DFT results

SCAN+rVV10 gives Hf3Zr3FeSe2 (space group P-62m, hexagonal) (1 + 1 superlattice) a volume of 18.6 Å³/atom.
r2SCAN+U predicts that BaFe2Nb4O14 (space group P-1, triclinic) has a volume of 16.9 Å³/atom.